DFT results

1. SrAg2SiS4 in I222, point defect La_Sr: r²SCAN with HSE06 band edges (remark: further charges may be stable) unpaired electron number in the q = +1 state 0.00, unpaired electron number in the q = 0 state 1